Simulation summary

When Au₂Bi₂O₂SSe [P4mm] (on the lattice of Ag2Bi2O2SSe) is calculated with rev-vdW-DF2, the density of states within about 0.2 eV of the Fermi energy is 0.083 states/eV per atom.
We ran r2SCAN meta-GGA on NaPuAs₂O₇ [P1] and found that its mh* along [101̄] is 5.0 m_0.
We ran DFT-LDA on HfTa2C3 [Immm] and found that its volume per atom is 11.2 Å³ per atom.
We ran r²SCAN + SOC on magnesium beryllium chloride (Mg₂BeCl₆) [C2/c] and found that its spin splitting ΔEVB is 0.00 meV, its valence-band spin-splitting constant is 0.00 eV Å, its conduction-band spin splitting Δc is 0.00 meV and its spin-splitting strength α in the conduction band is 0.00 eV Å.
We ran r²SCAN+rVV10 on C₂₈H₄₆Pb [P1̄] and found that its lead electric field gradient (Vzz) is 22.3 ×10²¹ V/m² and its (Vxx − Vyy)/Vzz at the Pb site is 0.57.
We ran r2SCAN meta-GGA on intermetallic TaNb₂W₂Mo [Cmmm] and found that its lattice parameter along the a axis is 3.225 Å, its length of lattice vector b is 4.588 Å, its lattice parameter c is 13.57 Å, its ρ_calc is 13.74 g/cm^3 and its average distance from each atom to its closest neighbor is 2.772 Å.
We ran HSE06 hybrid DFT on an O vacancy neighboring O-site S in quartz (silicon(IV) oxide) [P3₂21] (remark: S_O–v_O(+2) has rearranged away from the named sites; S_O–v_O(+2) may not be converged) and found that its metastable (2+/+) CTL above the VBM is 3.63 eV and its metastable (2+/+) CTL below the CBM is 4.15 eV.
When fcc Ag(111) deposited on tetragonal TeO₂(101) is calculated with r²SCAN+rVV10, the shortest film–substrate distance is 2.45 Å and the interfacial dipole is 0.290 eV.
When intermetallic Ca₃Sn [P6₃/mmc] is calculated with r2SCAN meta-GGA, the DOS at the Fermi level is 0.28 per eV per atom.
When Pd2Pt3Al2 [C2/m] is calculated with r2SCAN meta-GGA, the bulk resistivity times mean free path along the axis where the product is largest is 13.1 ×10⁻¹⁶ Ω m².
When nickel platinum silicide (NiPt₃Si₄) [P2₁/m] is calculated with r2SCAN meta-GGA, the DOS at the Fermi level is 0.25 per eV per atom.
When TlLaSe2 [P63/mmc] is calculated with HSE06 hybrid DFT, the computed energy gap is 2.20 eV.